Compound  Space group  Functional  Result
C1 Ge1 Si8  R3m  PET-OMat-S (machine-learned potential)  conventional cell volume (hexagonal axes, 30 atoms) 558.9 Å³
Pt1 V1  P4/mmm  DFT-PBEsol  volume of the conventional unit cell 27.54 Å³; number of atoms in the cell 2
rock-salt columbium carbide  -  DFT (r2SCAN)  cell volume V (8 atoms) 90.01 Å³
Al2 P1 Sb1  R3m  PET-MAD-S 1.6+D3(BJ) (machine-learned potential)  volume of the unit cell (hexagonal axes) 293.1 Å³; number of formula units Z 3
A-type gadolinium sesquioxide  -  hybrid DFT (HSE06)  unit-cell volume (5 atoms) 71.09 Å³
B4 Mn2 V1  P1  DFT-PBEsol  unit-cell volume 110.1 Å³; number of formula units Z 2
cubic strontium tin oxide  Pm-3m  DFT (r2SCAN)  cell volume V 66.62 Å³; number of atoms in the cell 5; volume per atom 13.32 Å³
langasite-type Ba3Zn3(TeO6)(PO4)2  -  hybrid DFT (HSE06)  unit cell volume 333.3 Å³; number of formula units Z 1; volume per atom 14.49 Å³
Br1 Cl1 K2  R-3m  MACE-MPA-0+D3(BJ) (machine-learned potential)  unit cell volume (hexagonal axes) 397.7 Å³; number of formula units Z 3; volume per atom 33.15 Å³
In1 S3 Si1  P-31m  optB86b-vdW  conventional cell volume 218.7 Å³; number of formula units Z 2
Mo2 S1 Se2 Te1  P2_1/m  PET-OMAD-S+D3(BJ) (machine-learned potential)  unit cell volume (12 atoms) 231.2 Å³
MgZnTe2  P-4m2  DFT (r2SCAN)  cell volume 124.6 Å³; number of formula units Z 1
Li2CaOSe  P4/mmm  DFT (r2SCAN)  unit cell volume (Z = 1) 77.32 Å³
Ag3PO4 (trisilver phosphate)  C2  DFT (r2SCAN)  unit-cell volume 222.4 Å³; number of formula units Z 2
Ba1 Cu1 Sn3  I4mm  DFT-PBEsol  cell volume V (10 atoms) 259.8 Å³; volume per atom 25.98 Å³
B1 In2  C2  DFT (r2SCAN)  volume of the unit cell 3011 Å³; number of formula units Z 48